Simulation summary

## Co₂Mo [Cmcm, #63], at 20 GPa
DFT (PBEsol) results
lowest optical phonon frequency at Γ (imaginary shown as negative): 140.7 cm⁻¹

## Ag₂Au₃ [C2/m, #12], at 4 GPa
DFT (r2SCAN) results
lowest optical phonon frequency at Γ (imaginary shown as negative): 64.12 cm⁻¹

## CuCo₇Ta₃W [P3m1, #156]
EAM (force field) results
lowest optical phonon frequency at Γ (imaginary shown as negative): 55.56 cm⁻¹

## Rb₆Te₂SeS [P3, #143]
hybrid DFT (HSE06) results
lowest optical phonon frequency at Γ (imaginary shown as negative): 49.32 cm⁻¹

## tetragonal strontium hafnate
DFT (PBEsol) results
lowest optical phonon frequency at Γ (imaginary shown as negative): -79.72 cm⁻¹
average high-frequency dielectric constant: 4.485
long-wavelength refractive index n∞ averaged over polarisation directions: 2.118
optical birefringence (extraordinary minus ordinary): 0.034

## Cu₃AgRh₂ [P4/mmm, #123]
DFT (PBEsol) results
lowest optical phonon frequency at Γ (imaginary shown as negative): 85.00 cm⁻¹

## Cu₃Rh₂ [I4/mmm, #139]
PET-OMat-S (machine-learned potential) results
lowest optical phonon frequency at Γ (imaginary shown as negative): 92.58 cm⁻¹

## Fr2CaCl4 [I4/mmm]
DFT (PBEsol) results
lowest optical phonon frequency at Γ (imaginary shown as negative): 29.94 cm⁻¹